Simulation summary

formula & space group & functional & result \\
\hline
CuCdLa2 & Amm2, no. 38 & PET-OMat-S (machine-learned potential) & unit cell volume (8 atoms) 223.8 Å³; volume per atom 27.97 Å³ \\
Na4HgIn2Ga & P-4m2 & DFT (r2SCAN) & unit-cell volume 183.8 Å³; number of atoms in the cell 8 \\
double perovskite UZnSr2O6 & - & DFT (r2SCAN) & cell volume V 277.0 Å³; number of formula units Z 2; volume per atom 13.85 Å³ \\
Zr4InCdC2 & P-6m2 & PET-MAD-S 1.6 (machine-learned potential) & volume of the conventional unit cell 147.4 Å³; number of formula units Z 1 \\
PtSe & P42/mmc & r2SCAN+rVV10 & unit cell volume 85.76 Å³; number of atoms in the cell 4; volume per atom 21.44 Å³ \\
AuGaS2 & Cc & PET-OMAD-S (machine-learned potential) & volume of the unit cell 334.8 Å³; number of formula units Z 4 \\
Si2GeSn & R3m & DFT-PBEsol & cell volume (hexagonal axes) 288.4 Å³; number of formula units Z 3 \\
SnCu2Au3 & R32, no. 155 & hybrid DFT (HSE06) & unit cell volume (hexagonal axes) 332.5 Å³; number of atoms in the cell 18; volume per atom 18.47 Å³ \\
Pt5V & P4/mmm, no. 123 & DFT-PBEsol & unit cell volume (6 atoms) 87.85 Å³ \\
AlCoB & Pmmn, no. 59 & DFT (r2SCAN) & unit cell volume (30 atoms) 285.3 Å³ \\
Nb2TiS2Se4 & P3m1, no. 156 & r2SCAN+D3(BJ) & volume of the conventional unit cell (9 atoms) 195.2 Å³ \\
NiCu2 & P-3m1 & DFT (r2SCAN) & volume of the conventional unit cell 33.12 Å³; number of atoms in the cell 3; volume per atom 11.04 Å³ \\
Rh3Mg2P3 & Immm, no. 71 & DFT (r2SCAN) & unit-cell volume (Z = 4) 495.0 Å³ \\
Hf2ZrC2 & Immm, no. 71 & r2SCAN+D3(BJ) & unit-cell volume (Z = 2) 150.6 Å³; volume per atom 15.06 Å³ \\
Ga8C & C2/m, no. 12 & DFT (r2SCAN) & cell volume V (108 atoms) 1984 Å³ \\
In4Mn4WCr3Mo4 & P-43m, no. 215 & SevenNet-l3i5 (machine-learned potential) & volume of the conventional unit cell (Z = 1) 256.1 Å³ \\